r²SCAN run on H₄MgY₃ (space group P4/mmm) finished: first-step weight loss due to H₂ release = 1.37 %
r²SCAN run on AlReSi (space group Cmcm) finished: magnetic moment per atom = 0.00 μB/atom
r²SCAN run on trirutile CoO₆Ta₂ (001) surface, 18.0 Å film finished: maximum local spin moment = 2.685 Bohr magnetons
r²SCAN run on B2 InPd finished: DOS within ~0.2 eV of E_F = 0.300 states/eV per atom, average electron speed at the Fermi level = 12.02 10⁵ m/s